Simulation summary

compound & symmetry & method & result \\
\hline
KSiSb & #186 & DFT (r2SCAN) & net magnetic moment 0.00 μB/formula unit \\
Cs2NaBi & #225 & r2SCAN+rVV10 & M_tot 0.00 μB per formula unit \\